First-principles data

We ran HSE on the nickel aluminum oxide NiAlO2 (C2/m) and found that its total magnetization is 0.00 μB per formula unit.
We ran r2SCAN+U on Ba3Co2FeO8 (P3m1) (remark: the magnetic order is undecided) and found that its net magnetic moment is 2.00 μB per formula unit.
When Na2LiAlF6 (P21/c) is calculated with PBE0, the total spin moment is 0.00 μB/formula unit.
When the rubidium sodium beryllium fluoride Rb3NaBe2F8 (P-3m1) is calculated with r²SCAN, the total magnetic moment is 0.00 μB per formula unit.
We ran r²SCAN on MoO7Te2 (P21/c) and found that its total magnetization per formula unit is 0.00 Bohr magnetons.
We ran HSE on the calcium vanadium sulfide CaVS3 (Cmc21) (remark: another spin order may be lower) and found that its net magnetic moment is 1.00 μB per formula unit.
We ran r2SCAN+D3 on the barium hafnium selenide Ba2HfSe4 (Cmce) and found that its total spin moment per formula unit is 0.00 μB.
When the tungsten vanadium rhenium sulfide WV2ReS8 (P-6m2) is calculated with PBE+rVV10L (remark: another spin order may be lower), the magnetic moment is 1.46 μB per formula unit.
When antifluorite Mg2Ge (Fm-3m) is calculated with r2SCAN+rVV10, the net moment per formula unit is 0.00 μB.
We ran AM05 on A15 Cr3Ir and found that its total spin moment is 0.00 μB per formula unit.
We ran r²SCAN on CsNa2AuTe2 (I4/mmm) and found that its net moment is 0.00 μB/formula unit.
When the iron vanadium sulfide FeV2S4 (C2/m) is calculated with GGA-PBEsol, the total spin moment is 0.00 μB per formula unit.
When URuSn5 intermetallic (P4/mmm) is calculated with HSEsol (remark: another spin order may be lower), the net magnetic moment is 2.36 μB/formula unit.
We ran r²SCAN on the cesium copper beryllium fluoride Cs2CuBeF6 (P21/m) and found that its net moment per formula unit is 0.00 μB.
We ran r²SCAN on La2Mn2O3Se2 (I4/mmm) and found that its total magnetic moment per formula unit is 0.00 μB.
When the calcium lutetium phosphide Ca2Lu3P4 (R-3m) is calculated with r2SCAN+rVV10, the magnetic moment is 0.00 μB per formula unit.